Computed values

| Formula | Space group | Theory | Result |
|---|---|---|---|
| monoclinic V$_2$NiO$_6$ | #15 | r²SCAN+U | NN V–O separation 1.64 Å; NN Ni–O separation 2.01 Å |
| cubic Mg$_3$Ba | #225 | DFT (r2SCAN) | NN Ba–Mg separation 3.41 Å; nearest-neighbour spacing d(Mg–Mg) 3.41 Å |
| orthorhombic ordered Sr$_{0.5}$Ca$_{0.5}$ | #51 | DFT (r2SCAN) | NN Sr–Ca separation 4.07 Å |
| tetragonal SnEu$_2$Sr$_2$F$_{10}$ | #139 | DFT (r2SCAN) | NN Eu–F separation 2.50 Å; NN Sr–F separation 2.51 Å; NN Sn–F separation 2.53 Å |
| rhombohedral Nb$_4$AlTe$_8$ | #160 | r²SCAN+rVV10 | NN Al–Te separation 2.63 Å; NN Nb–Te separation 2.71 Å |
| Ag3Sn | Fm-3m | DFT (r2SCAN) | nearest-neighbour spacing d(Ag–Ag) 2.91 Å; NN Ag–Sn separation 2.91 Å |
| rhombohedral AlNi$_4$Si$_3$ | #146 | DFT (r2SCAN) | NN Ni–Si separation 2.31 Å; NN Ni–Al separation 2.43 Å |
| tetragonal Pd$_3$RuY$_4$ | #123 | DFT (r2SCAN) | NN Y–Ru separation 2.95 Å; NN Y–Pd separation 3.00 Å |
| cubic Ni$_6$La$_{12}$Ge | #204 | DFT (r2SCAN) | nearest-neighbour spacing d(Ni–Ni) 2.57 Å; NN La–Ni separation 2.76 Å; NN La–Ge separation 3.63 Å |
| triclinic ICl$_3$ | #2 | r²SCAN+rVV10 | NN I–Cl separation 2.37 Å |
| NiPdSi2 | P21/m | DFT (r2SCAN) | NN Ni–Si separation 2.27 Å; NN Pd–Si separation 2.43 Å |
| rhombohedral In$_2$YTlI$_6$ | #146 | r²SCAN+rVV10 | NN Y–I separation 3.01 Å; NN Tl–I separation 3.38 Å; NN In–I separation 3.43 Å |
| rhombohedral Ga$_5$Cu$_{12}$Dy$_2$ | #166 | DFT (r2SCAN) | nearest-neighbour spacing d(Ga–Ga) 2.44 Å; nearest-neighbour spacing d(Cu–Cu) 2.47 Å; NN Cu–Ga separation 2.48 Å; NN Dy–Cu separation 3.02 Å |
| tetragonal YbHCl | #129 | DFT (r2SCAN) | NN Yb–H separation 2.29 Å; NN Yb–Cl separation 2.87 Å |
| tetragonal NpPrLi$_2$O$_2$Se$_2$ | #99 | DFT (r2SCAN) | NN Np–O separation 2.34 Å; NN Pr–O separation 2.37 Å; NN Li–Se separation 2.52 Å |
| Ti2Ru3Si | Cmmm | DFT (r2SCAN) | NN Ru–Si separation 2.56 Å; NN Ti–Ru separation 2.60 Å |
| orthorhombic Zn$_5$Ag$_4$La$_2$ | #69 | DFT (r2SCAN) | NN Ag–Zn separation 2.62 Å; nearest-neighbour spacing d(Zn–Zn) 2.74 Å; NN La–Ag separation 3.16 Å |
| rhombohedral Rh$_5$Ca$_6$O$_{15}$ | #155 | DFT (r2SCAN) | NN Rh–O separation 2.00 Å; NN Ca–O separation 2.31 Å |
| La2Ga6Sn | P-3m1 | DFT (r2SCAN) | nearest-neighbour spacing d(Ga–Ga) 2.66 Å; NN Ga–Sn separation 2.85 Å; NN La–Ga separation 3.28 Å |
| trigonal SnTmKCl$_6$ | #149 | r²SCAN+rVV10 | NN Tm–Cl separation 2.60 Å; NN Sn–Cl separation 2.83 Å; NN K–Cl separation 3.10 Å |
| monoclinic In$_3$Pd$_2$Mg$_2$ | #12 | DFT (r2SCAN) | NN Pd–In separation 2.68 Å; NN Mg–Pd separation 2.80 Å |
| tetragonal CuPt$_2$B$_2$ | #139 | DFT (r2SCAN) | NN Pt–B separation 2.14 Å; NN Pt–Cu separation 2.66 Å |
| triclinic AuTlSe$_6$ | #2 | r²SCAN+rVV10 | nearest-neighbour spacing d(Se–Se) 2.34 Å; NN Au–Se separation 2.44 Å; NN Tl–Au separation 3.04 Å |
| Sr2Rh4SnBi3 | P-4m2 | DFT (r2SCAN) | NN Rh–Bi separation 2.69 Å; NN Rh–Sn separation 2.69 Å; NN Sr–Bi separation 3.53 Å |
| spinel Co$_2$CuS$_4$ | - | DFT (r2SCAN) | NN Cu–S separation 2.24 Å; NN Co–S separation 2.25 Å |
| orthorhombic LuK$_3$B$_{24}$ | #38 | DFT (r2SCAN) | nearest-neighbour spacing d(B–B) 1.63 Å; NN Lu–B separation 2.66 Å; NN K–B separation 3.05 Å |
| orthorhombic AgCa$_5$ | #62 | DFT (r2SCAN) | NN Ca–Ag separation 3.03 Å |
| K4UNb3O12 | Im-3m | r²SCAN+U | NN Nb–O separation 1.95 Å; NN U–O separation 2.12 Å; NN K–O separation 2.88 Å |
| tetragonal In$_4$Ag$_2$Sc | #123 | DFT (r2SCAN) | NN Ag–In separation 2.84 Å; NN Sc–In separation 3.02 Å |
| monoclinic Tl$_2$RbGeS$_3$ | #12 | r²SCAN+rVV10 | NN Ge–S separation 2.21 Å; NN Tl–S separation 3.12 Å; NN Rb–S separation 3.21 Å |
| InNb4O5F | P4/mmm | DFT (r2SCAN) | NN Nb–O separation 2.08 Å; NN Nb–F separation 2.24 Å; NN In–F separation 2.95 Å |
| CsRbCu2ZrSe4 | P2 | r²SCAN+rVV10 | NN Cu–Se separation 2.50 Å; NN Zr–Se separation 2.53 Å; NN Cs–Se separation 3.59 Å; NN Rb–Se separation 3.60 Å |